Simulation summary

* non-crystalline SnGeTe (atomic ratio Sn:Ge:Te = 12:25:63): r2SCAN+rVV10 (remark: a learned potential made the glass) vibrational entropy (300 K) 5.80 k_B per atom, zero-point energy (ZPE) 18.9 meV/atom
* MoZr3 (Imm2): r²SCAN convex hull distance ΔE_hull 59 meV/atom, energy of cohesion 5.66 eV per atom, density of states at the Fermi energy 0.83 per eV per atom, γ_bare 7.80 mJ/(mol K²), crystal density 7.28 g/cm³